Computed values

Crystal; Space group; Case; Theory; Formation energy of the most stable exchange antisite pair [eV]
Fe2Al13; P-1; -; DFT (r2SCAN); 0.10
CuKNd2S4; Cmcm; -; hybrid DFT (HSE06); 1.66
InNSr2; Cmcm; elements: metals; DFT (r2SCAN); 0.73